Computed values

Calculations on AmOBr (P4/nmm) with r²SCAN+rVV10 (remark: may be too low, without LO-TO splitting) yield a highest phonon frequency of 498 cm-1.

Calculations on Rb2Cd(SeO3)2 (R-3m) with r2SCAN meta-GGA yield an electronic permittivity of 3.04, an ionic permittivity of 4.66, a refractive index of 1.74, a birefringence of 0.166, a reflectance below the gap of 0.074 and an electronic polarisability of 18.2 Å³ per formula unit.